F6PdSr in R-3, n-type carriers; r²SCAN + SOC (remark: The electrons are so heavy that they may hop rather than move in bands, which the calculation assumes); thermopower S with 1e+18 carriers/cm³ at 900 K -864 μV/K; thermopower S with 1e+19 carriers/cm³ at 900 K -666 μV/K; thermopower S with 1e+20 carriers/cm³ at 900 K -467 μV/K; thermopower S with 1e+21 carriers/cm³ at 900 K -268 μV/K